DFT results

1. Ag2MnInO4 in C2/m: N12 magnetic moment 0.00 μB per formula unit